Compound	Symmetry	Method	Result
NiPdSi$_{2}$	P2$_{1}$	GGA-PBEsol	volume of the conventional unit cell (8 atoms) 101.0 Å³
LaYHfSe5	P21/c	r2SCAN+rVV10	volume of the conventional unit cell (32 atoms) 767.4 Å³
TaNi6Sn	P4/mmm	GGA-PBEsol	volume of the conventional unit cell (Z = 1) 97.38 Å³
KAu	Fm-3m	rev-vdW-DF2	volume of the conventional unit cell (Z = 4) 296.6 Å³; volume per atom 37.07 Å³
Sc$_{7}$Ru$_{2}$Te$_{2}$	Imm2	r2SCAN meta-GGA	volume of the conventional unit cell 483.8 Å³; number of atoms in the cell 22; volume per atom 21.99 Å³
CuScTe2	R3m	HSE06 hybrid DFT	volume of the conventional unit cell (hexagonal axes, 12 atoms) 319.6 Å³
AgGaSe$_{2}$	Pmn2$_{1}$	PET-OMat-S (machine-learned potential)	volume of the conventional unit cell (8 atoms) 210.3 Å³; volume per atom 26.28 Å³
Gd$_{3}$Y$_{13}$O$_{24}$	C2	r2SCAN meta-GGA	volume of the conventional unit cell 1206 Å³; number of formula units Z 2
LiCa$_{2}$Al	Fm-3m	MACE-MPA-0 (machine-learned potential)	volume of the conventional unit cell 438.9 Å³; number of formula units Z 4
CuAu$_{2}$GeTe$_{4}$	I-4	r2SCAN+rVV10	volume of the conventional unit cell 452.3 Å³; number of formula units Z 2
Ga3AsSb2	Imm2	GGA-PBEsol	volume of the conventional unit cell 317.8 Å³; number of formula units Z 2
K$_{2}$SBr$_{3}$Cl$_{3}$	Fmm2	r2SCAN meta-GGA	volume of the conventional unit cell 1016 Å³; number of atoms in the cell 36; volume per atom 28.22 Å³
Hg13Te2	P-3m1	r2SCAN+rVV10	volume of the conventional unit cell (Z = 1) 396.3 Å³
Na$_{3}$TeF	Pm-3m	GGA-PBEsol	volume of the conventional unit cell 101.3 Å³; number of formula units Z 1
alpha-PbO2	Pbcn	GGA-PBEsol	volume of the conventional unit cell (12 atoms) 164.6 Å³; volume per atom 13.72 Å³
MoO(SO$_{4}$)	P2$_{1}$/m	r2SCAN+U	volume of the conventional unit cell 352.8 Å³; number of atoms in the cell 28; volume per atom 12.60 Å³
Tl$_{3}$SeF	P2$_{1}$/m	r2SCAN meta-GGA	volume of the conventional unit cell (Z = 2) 290.0 Å³
Ba$_{3}$As$_{2}$	P-3m1	PET-MAD-S 1.6 (machine-learned potential)	volume of the conventional unit cell (5 atoms) 191.6 Å³
cubic Laves phase CaRh$_{2}$	-	HSE06 hybrid DFT	volume of the conventional unit cell 420.6 Å³; number of atoms in the cell 24; volume per atom 17.52 Å³
Hf9C4N6	Cmcm	r2SCAN meta-GGA	volume of the conventional unit cell (Z = 4) 919.6 Å³
Al$_{7}$N$_{2}$P$_{3}$As$_{2}$	Imm2	PET-OMat-S (machine-learned potential)	volume of the conventional unit cell (Z = 2) 502.0 Å³; volume per atom 17.93 Å³
HfSnO$_{4}$	Cmmm	TM	volume of the conventional unit cell 149.1 Å³; number of atoms in the cell 12
Zn$_{4}$Se$_{2}$TeS	Amm2	r2SCAN meta-GGA	volume of the conventional unit cell 373.4 Å³; number of formula units Z 2; volume per atom 23.34 Å³
Ca$_{3}$Au$_{4}$Ga$_{4}$	Immm	r2SCAN meta-GGA	volume of the conventional unit cell 453.4 Å³; number of formula units Z 2
CaLaN	P4/nmm	r2SCAN+rVV10	volume of the conventional unit cell 148.6 Å³; number of atoms in the cell 6
TaMoS$_{3}$Se	P3m1	optB88-vdW	volume of the conventional unit cell (6 atoms) 119.7 Å³
wurtzite ZnTe	P63mc	GGA-PBEsol	volume of the conventional unit cell (Z = 2) 111.8 Å³
Al2AsSb	P-4m2	GGA-PBE	volume of the conventional unit cell 107.1 Å³; number of formula units Z 1; volume per atom 26.78 Å³
Na$_{3}$MnCl$_{6}$	P2$_{1}$/c	r2SCAN+U	volume of the conventional unit cell (Z = 2) 455.6 Å³
PdPt$_{3}$Ni$_{4}$Si$_{8}$	Pm	GGA-PBEsol	volume of the conventional unit cell 214.1 Å³; number of atoms in the cell 16
PtZnAl	F-43m	r2SCAN meta-GGA	volume of the conventional unit cell (Z = 4) 205.0 Å³
SiGe7	Amm2	GGA-PBEsol	volume of the conventional unit cell 382.4 Å³; number of atoms in the cell 16